First-principles data

LaRh2B2 in I4/mmm
functional: GGA-PBEsol
unit-cell volume: 148.6 Å³
number of atoms in the cell: 10

PbGe5 in P3m1
functional: MACE-MPA-0 (machine-learned potential)
cell volume (6 atoms): 156.7 Å³

ScMnRh6 in P4/mmm
functional: r²SCAN
conventional cell volume: 114.2 Å³
number of atoms in the cell: 8

ordered Zr0.5Ti0.5FeIrGa in P-4m2
functional: GGA-PBEsol
unit cell volume (8 atoms): 110.2 Å³

wurtzite CdS in P6_3mc
functional: GGA-PBE
unit cell volume (4 atoms): 103.7 Å³

HgZnSn2As4 in I-4
functional: GGA-PBEsol
unit cell volume (16 atoms): 424.2 Å³

ZnCd2S3 in P-3m1
functional: GGA-PBEsol
volume of the unit cell: 110.4 Å³
number of formula units Z: 1

La10Sn3Sb3 in P-62m
functional: r²SCAN
volume of the unit cell: 544.5 Å³
number of formula units Z: 1
volume per atom: 34.03 Å³

Pd8Zr27N24 in R32
functional: r²SCAN
cell volume (hexagonal axes, 177 atoms): 2301 Å³

La4NiPt3 in Pmm2
functional: r²SCAN
volume of the conventional unit cell: 198.0 Å³
number of formula units Z: 1

CsBaLaIrO6 in F-43m
functional: r²SCAN
cell volume: 644.4 Å³
number of atoms in the cell: 40

In2Ga2P3As in Cmm2
functional: GGA-PBEsol
volume of the conventional unit cell: 372.4 Å³
number of formula units Z: 2